First-principles data

## NiRh6Pt5 (space group Immm)
r2SCAN results
total magnetic moment: 5.18 μB per formula unit

## Ba3Fe2O7 (space group I4/mmm)
r2SCAN+U results
remark: the magnetic order is undecided
total magnetic moment: 8.00 μB per formula unit